calcite-type InBO3 by r2SCANh → magnetic moment 0.00 μB per formula unit
Ra4Ir2O9 (space group P-3m1) by r²SCAN (remark: the magnetic order is undecided) → magnetic moment 4.00 μB per formula unit
SrVS3 (space group P63/mmc) by PBE (remark: another spin order may be lower) → magnetic moment 0.74 μB per formula unit
LaAl(CN2)3 (space group R3c) by r²SCAN → magnetic moment 0.00 μB per formula unit
NaHgAs (space group I4/mmm) by r2SCAN+rVV10 → magnetic moment 0.00 μB per formula unit
rhombohedral LaNiO3 by r²SCAN → magnetic moment 1.0 μB per formula unit
Li2MgPd3In2 (space group Pm) by r2SCAN+rVV10 → magnetic moment 0.00 μB per formula unit
Ru4GeSi (space group P-6m2) by PBE (remark: another spin order may be lower) → magnetic moment 1.67 μB per formula unit
FeAsS (space group Fdd2) by r²SCAN → magnetic moment 0.00 μB per formula unit
CaF2 (space group C2/m) by r²SCAN → magnetic moment 0.00 μB per formula unit
YFeBe (space group Pnma) by r²SCAN → magnetic moment 0.00 μB per formula unit
CaPb3Se4 (space group Cmmm) by r²SCAN → magnetic moment 0.00 μB per formula unit